Computed values

NiVSe4 (P2/m)
functional: r2SCAN with spin–orbit coupling
magnetic anisotropy energy: 0.097 meV per magnetic atom
spin magnetisation: 0.13 T

NiGePoO (P4/nmm)
functional: r2SCAN with spin–orbit coupling
magnetic anisotropy energy: 0.45 meV per magnetic atom